## LiBaTl4 in Cmcm
r²SCAN results
energy of formation: -0.33 eV per atom

## C$_{12}$H$_{20}$MnN$_{6}$O$_{8}$S$_{2}$ in C2/m, no. 12
r²SCAN+rVV10 results
energy of formation: -0.33 eV per atom

## PbCeTh$_{2}$O$_{8}$ in P4/mmm, no. 123
r²SCAN results
energy of formation: -3.15 eV per atom

## RbAlP in C2/m, no. 12
HSE results
energy of formation: -0.51 eV per atom

## C11b U$_{2}$Mo
GGA-PBEsol results
energy of formation: 0.10 eV per atom

## Sr$_{4}$IrSn in C2/c, no. 15
r²SCAN results
energy of formation: -0.42 eV per atom

## CdSe in P6$_{3}$/mmc, no. 194
RPA@PBEsol results
remark: doubtful: it includes the strain energy of another functional's geometry
energy of formation: -0.57 eV per atom
experiment: CdSe (α (hexagonal), P63mc): formation enthalpy -136 kJ/mol (298 K)

## SrMgS2O8 in P-3m1
MACE-MPA-0 (machine-learned potential) results
energy of formation: -2.24 eV per atom

## Ga2SbAs in Pna21
r²SCAN+rVV10 results
energy of formation: -0.30 eV per atom

## Zr$_{2}$CuAl$_{5}$ in Pbam, no. 55
r²SCAN results
energy of formation: -0.53 eV per atom

## CaPtBr5 in C2/c
r²SCAN+rVV10 results
energy of formation: -1.12 eV per atom

## IrCuAl$_{2}$ in Fm$\bar{3}$m, no. 225
GGA-PBEsol results
energy of formation: -0.57 eV per atom